First-principles data

At the DFT-HSE06 level, c-boron phosphide shows a cell volume V of 92.27 Å³ and a number of atoms in the cell of 8.

At the DFT-r2SCAN level, monoclinic CaW3O9 in No. 11 shows a cell volume V (Z = 2) of 329.4 Å³.